First-principles data

According to r2SCAN meta-GGA, Zr$_{3}$Ni$_{2}$PdZn$_{3}$ (P$\bar{6}$2m) has a V$_{zz}$ at the Zn nucleus of 1.66 ×10²¹ V/m², an EFG asymmetry parameter η at the Zn site of 0.90, a size of the Zn NMR quadrupolar coupling C$_{Q}$ of 4.89 MHz and a frequency of the uppermost Zn NQR line of 1.31 MHz.
According to r2SCAN meta-GGA, Y2Al2Ge2C (I4/mmm) has a V$_{zz}$ at the Y nucleus of -5.38 ×10²¹ V/m², an EFG asymmetry parameter η at the Y site of 0.00, a V$_{zz}$ at the Al nucleus of -3.92 ×10²¹ V/m², an EFG asymmetry parameter η at the Al site of 0.69, a size of the Al NMR quadrupolar coupling C$_{Q}$ of 13.9 MHz and a frequency of the uppermost Al NQR line of 3.87 MHz.